Simulation summary

Within DFT (r2SCAN), K₃Hg₁₁ intermetallic [Immm] is found to have a volume-specific absorption cross-section σ_abs/V of a small sphere in H₂O (400–700 nm) of 17 μm²/μm³ and a volume-specific absorption cross-section σ_abs/V of a small sphere in H₂O (700–1350 nm) of 8.5 μm²/μm³. Within DFT (r2SCAN), TbRuB₂ (terbium ruthenium boride) [Pnma] is found to have a volume-specific absorption cross-section σ_abs/V of a small sphere in H₂O (400–700 nm) of 13 μm²/μm³ and a volume-specific absorption cross-section σ_abs/V of a small sphere in H₂O (700–1350 nm) of 4.5 μm²/μm³. Within DFT (r2SCAN), YSc3Ir2 [Pmc21] is found to have a volume-specific absorption cross-section σ_abs/V of a small sphere in H₂O (400–700 nm) of 14 μm²/μm³ and a volume-specific absorption cross-section σ_abs/V of a small sphere in H₂O (700–1350 nm) of 5.6 μm²/μm³. Sr₂NiBiN (strontium nickel bismuth nitride) [P4/mmm] was studied in DFT (r2SCAN), where its volume-specific absorption cross-section σ_abs/V of a small sphere in H₂O (400–700 nm) equals 22 μm²/μm³ and its volume-specific absorption cross-section σ_abs/V of a small sphere in H₂O (700–1350 nm) equals 2.7 μm²/μm³. SrLa4Y3Te8 [R-3m] was studied in r²SCAN+rVV10, where its volume-specific absorption cross-section σ_abs/V of a small sphere in H₂O (400–700 nm) equals 18 μm²/μm³ and its volume-specific absorption cross-section σ_abs/V of a small sphere in H₂O (700–1350 nm) equals 24 μm²/μm³. Within DFT (r2SCAN), FeRhPdPt intermetallic [I4̄m2] is found to have a volume-specific absorption cross-section σ_abs/V of a small sphere in H₂O (400–700 nm) of 10 μm²/μm³ and a volume-specific absorption cross-section σ_abs/V of a small sphere in H₂O (700–1350 nm) of 3.1 μm²/μm³. Sc₂MgSn₂ intermetallic [P4/mbm] was studied in DFT (r2SCAN), where its volume-specific absorption cross-section σ_abs/V of a small sphere in H₂O (400–700 nm) equals 14 μm²/μm³ and its volume-specific absorption cross-section σ_abs/V of a small sphere in H₂O (700–1350 nm) equals 5.0 μm²/μm³. YCuAl₁₁ intermetallic [C2/m] was studied in DFT (r2SCAN), where its volume-specific absorption cross-section σ_abs/V of a small sphere in H₂O (400–700 nm) equals 6.0 μm²/μm³ and its volume-specific absorption cross-section σ_abs/V of a small sphere in H₂O (700–1350 nm) equals 1.4 μm²/μm³. Mg2Pd4Pt3 [C2/m] was studied in DFT (r2SCAN), where its volume-specific absorption cross-section σ_abs/V of a small sphere in H₂O (400–700 nm) equals 14 μm²/μm³ and its volume-specific absorption cross-section σ_abs/V of a small sphere in H₂O (700–1350 nm) equals 3.7 μm²/μm³. Within DFT (r2SCAN), CaCu₉Al₄ intermetallic [I4/mcm] is found to have a volume-specific absorption cross-section σ_abs/V of a small sphere in H₂O (400–700 nm) of 23 μm²/μm³ and a volume-specific absorption cross-section σ_abs/V of a small sphere in H₂O (700–1350 nm) of 2.8 μm²/μm³. Within r²SCAN+U, Sr3Ti2NbO9 [P-3m1] is found to have a volume-specific absorption cross-section σ_abs/V of a small sphere in H₂O (400–700 nm) of 0.48 μm²/μm³ and a volume-specific absorption cross-section σ_abs/V of a small sphere in H₂O (700–1350 nm) of 23 μm²/μm³. Within DFT (r2SCAN), Y₂Ir₂In intermetallic [C2/c] is found to have a volume-specific absorption cross-section σ_abs/V of a small sphere in H₂O (400–700 nm) of 14 μm²/μm³ and a volume-specific absorption cross-section σ_abs/V of a small sphere in H₂O (700–1350 nm) of 5.8 μm²/μm³. CaLa₂Pd₄Ga₃ intermetallic [P4̄m2] was studied in DFT (r2SCAN), where its volume-specific absorption cross-section σ_abs/V of a small sphere in H₂O (400–700 nm) equals 23 μm²/μm³ and its volume-specific absorption cross-section σ_abs/V of a small sphere in H₂O (700–1350 nm) equals 6.7 μm²/μm³. Mg₃TiPt₂ intermetallic [Fd3̄m] was studied in DFT (r2SCAN), where its volume-specific absorption cross-section σ_abs/V of a small sphere in H₂O (400–700 nm) equals 14 μm²/μm³ and its volume-specific absorption cross-section σ_abs/V of a small sphere in H₂O (700–1350 nm) equals 3.6 μm²/μm³. Within DFT (r2SCAN), LaNi2 [I41/amd] is found to have a volume-specific absorption cross-section σ_abs/V of a small sphere in H₂O (400–700 nm) of 12 μm²/μm³ and a volume-specific absorption cross-section σ_abs/V of a small sphere in H₂O (700–1350 nm) of 4.2 μm²/μm³. La₆Ir₂In intermetallic [C2/m] was studied in DFT (r2SCAN), where its volume-specific absorption cross-section σ_abs/V of a small sphere in H₂O (400–700 nm) equals 17 μm²/μm³ and its volume-specific absorption cross-section σ_abs/V of a small sphere in H₂O (700–1350 nm) equals 4.8 μm²/μm³. Within DFT (r2SCAN), Pd₄Pt₄Te (palladium platinum telluride) [I4/mmm] is found to have a volume-specific absorption cross-section σ_abs/V of a small sphere in H₂O (400–700 nm) of 14 μm²/μm³ and a volume-specific absorption cross-section σ_abs/V of a small sphere in H₂O (700–1350 nm) of 2.6 μm²/μm³. Within DFT (r2SCAN), TiAsTe [Immm] is found to have a volume-specific absorption cross-section σ_abs/V of a small sphere in H₂O (400–700 nm) of 9.7 μm²/μm³ and a volume-specific absorption cross-section σ_abs/V of a small sphere in H₂O (700–1350 nm) of 3.7 μm²/μm³. Ca₂Ir₄SnGe₃ (calcium iridium tin germanide) [P4̄m2] was studied in DFT (r2SCAN), where its volume-specific absorption cross-section σ_abs/V of a small sphere in H₂O (400–700 nm) equals 20 μm²/μm³ and its volume-specific absorption cross-section σ_abs/V of a small sphere in H₂O (700–1350 nm) equals 5.5 μm²/μm³. Within DFT (r2SCAN), Sr₅AuZn₂ intermetallic [I4/mcm] is found to have a volume-specific absorption cross-section σ_abs/V of a small sphere in H₂O (400–700 nm) of 49 μm²/μm³ and a volume-specific absorption cross-section σ_abs/V of a small sphere in H₂O (700–1350 nm) of 5.7 μm²/μm³. Ag2RhGa [P4/mmm] was studied in DFT (r2SCAN), where its volume-specific absorption cross-section σ_abs/V of a small sphere in H₂O (400–700 nm) equals 17 μm²/μm³ and its volume-specific absorption cross-section σ_abs/V of a small sphere in H₂O (700–1350 nm) equals 5.4 μm²/μm³. Within DFT (r2SCAN), Ca₂MgIr₄Ga₃ intermetallic [P4̄m2] is found to have a volume-specific absorption cross-section σ_abs/V of a small sphere in H₂O (400–700 nm) of 16 μm²/μm³ and a volume-specific absorption cross-section σ_abs/V of a small sphere in H₂O (700–1350 nm) of 5.5 μm²/μm³. Zr6AgZn5 [Immm] was studied in DFT (r2SCAN), where its volume-specific absorption cross-section σ_abs/V of a small sphere in H₂O (400–700 nm) equals 14 μm²/μm³ and its volume-specific absorption cross-section σ_abs/V of a small sphere in H₂O (700–1350 nm) equals 5.0 μm²/μm³. Pt₈SiB₂ [C2/m] was studied in DFT (r2SCAN), where its volume-specific absorption cross-section σ_abs/V of a small sphere in H₂O (400–700 nm) equals 15 μm²/μm³ and its volume-specific absorption cross-section σ_abs/V of a small sphere in H₂O (700–1350 nm) equals 4.8 μm²/μm³. Y₆InAs₂Se₃ [C2/m] was studied in r²SCAN+rVV10, where its volume-specific absorption cross-section σ_abs/V of a small sphere in H₂O (400–700 nm) equals 18 μm²/μm³ and its volume-specific absorption cross-section σ_abs/V of a small sphere in H₂O (700–1350 nm) equals 11 μm²/μm³. Sr3CaRh [Ima2] was studied in DFT (r2SCAN), where its volume-specific absorption cross-section σ_abs/V of a small sphere in H₂O (400–700 nm) equals 40 μm²/μm³ and its volume-specific absorption cross-section σ_abs/V of a small sphere in H₂O (700–1350 nm) equals 8.7 μm²/μm³. Within DFT (r2SCAN), VMoRu intermetallic [P4/nmm] is found to have a volume-specific absorption cross-section σ_abs/V of a small sphere in H₂O (400–700 nm) of 7.4 μm²/μm³ and a volume-specific absorption cross-section σ_abs/V of a small sphere in H₂O (700–1350 nm) of 2.3 μm²/μm³. Ti2Rh6B [Fm-3m] was studied in DFT (r2SCAN), where its volume-specific absorption cross-section σ_abs/V of a small sphere in H₂O (400–700 nm) equals 5.9 μm²/μm³ and its volume-specific absorption cross-section σ_abs/V of a small sphere in H₂O (700–1350 nm) equals 3.4 μm²/μm³. Within DFT (r2SCAN), Hf₂Nb₂Al₃ intermetallic [P6/mmm] is found to have a volume-specific absorption cross-section σ_abs/V of a small sphere in H₂O (400–700 nm) of 15 μm²/μm³ and a volume-specific absorption cross-section σ_abs/V of a small sphere in H₂O (700–1350 nm) of 4.1 μm²/μm³. Within DFT (r2SCAN), SrLaZn₁₀ intermetallic [Pmmm] is found to have a volume-specific absorption cross-section σ_abs/V of a small sphere in H₂O (400–700 nm) of 13 μm²/μm³ and a volume-specific absorption cross-section σ_abs/V of a small sphere in H₂O (700–1350 nm) of 4.9 μm²/μm³. Within DFT (r2SCAN), MgRh₂Bi intermetallic [P4/mmm] is found to have a volume-specific absorption cross-section σ_abs/V of a small sphere in H₂O (400–700 nm) of 17 μm²/μm³ and a volume-specific absorption cross-section σ_abs/V of a small sphere in H₂O (700–1350 nm) of 5.6 μm²/μm³. Y₂AuB₂ (yttrium gold boride) [Cmmm] was studied in DFT (r2SCAN), where its volume-specific absorption cross-section σ_abs/V of a small sphere in H₂O (400–700 nm) equals 26 μm²/μm³ and its volume-specific absorption cross-section σ_abs/V of a small sphere in H₂O (700–1350 nm) equals 7.8 μm²/μm³.